{"formula": "Ga2In2As2PSb", "sg": "P2", "xc": "LDA", "conventional cell volume (8 atoms) [Å³]": 204.4}